DFT results

Sr2MgSb2 (space group Cmc21) was studied in DFT (PBE), where its total magnetic moment per formula unit equals 0.00 Bohr magnetons.